{"compound": "BaTi6O13 (barium hexatitanate)", "space_group": "P-1", "method": "r2SCAN for the defects, against the other code's G0W0 band edges", "p-type doping limit above G0W0's valence-band top [eV]": 1.92, "n-type doping limit below G0W0's conduction-band bottom [eV]": 0.18}